tetragonal bismuth chloride oxide (BiOCl) in P4/nmm by r²SCAN+rVV10 → S_vib(50 K) 11.4 J/(mol K), S_vib(100 K) 33.3 J/(mol K), S_vib(200 K) 68.4 J/(mol K), S_vib(298 K) 93.9 J/(mol K), S_vib(600 K) 142.8 J/(mol K), S_vib(1000 K) 180.3 J/(mol K); vs experiment: standard entropy 103.05 J/(mol K) (298 K)
(NH4)2C2O4·H2O in P21212 by r²SCAN+rVV10 → S_vib(100 K) 61 J/(mol K), S_vib(200 K) 141 J/(mol K), S_vib(298 K) 209 J/(mol K), S_vib(600 K) 376 J/(mol K), S_vib(1000 K) 542 J/(mol K)
cesium aluminate (CsAlO₂) in Fd3̄m by r2SCAN → S_vib(50 K) 16.4 J/(mol K), S_vib(100 K) 39.2 J/(mol K), S_vib(200 K) 76.0 J/(mol K), S_vib(298 K) 104.0 J/(mol K), S_vib(600 K) 163.2 J/(mol K), S_vib(1000 K) 211.6 J/(mol K)
alpha-CsCl in Pm-3m by r²SCAN+rVV10 → S_vib(50 K) 20.4 J/(mol K), S_vib(100 K) 46.2 J/(mol K), S_vib(200 K) 78.2 J/(mol K), S_vib(298 K) 97.6 J/(mol K), S_vib(600 K) 132.0 J/(mol K), S_vib(1000 K) 157.4 J/(mol K); vs experiment: standard entropy 101 J/(mol K) (298 K)
CsCr5S8 in C2/m by r2SCAN → S_vib(50 K) 27 J/(mol K), S_vib(100 K) 95 J/(mol K), S_vib(200 K) 245 J/(mol K), S_vib(298 K) 361 J/(mol K), S_vib(600 K) 589 J/(mol K), S_vib(1000 K) 764 J/(mol K)
Cs(NH₃)NH₂ in Pnma by r2SCAN → S_vib(50 K) 26.4 J/(mol K), S_vib(100 K) 59.2 J/(mol K), S_vib(200 K) 111.2 J/(mol K), S_vib(298 K) 150.4 J/(mol K), S_vib(600 K) 233.6 J/(mol K), S_vib(1000 K) 305.6 J/(mol K)
Fe₂CoGe (iron cobalt germanide) in F4̄3m by r2SCAN → S_vib(50 K) 5.2 J/(mol K), S_vib(100 K) 27.2 J/(mol K), S_vib(200 K) 74.4 J/(mol K), S_vib(298 K) 109.2 J/(mol K), S_vib(600 K) 175.6 J/(mol K), S_vib(1000 K) 226.0 J/(mol K)
KGe₃As₃ in Pnma by r²SCAN+rVV10 → S_vib(50 K) 33.6 J/(mol K), S_vib(100 K) 93.1 J/(mol K), S_vib(200 K) 187.6 J/(mol K), S_vib(298 K) 252.0 J/(mol K), S_vib(600 K) 370.3 J/(mol K), S_vib(1000 K) 458.5 J/(mol K)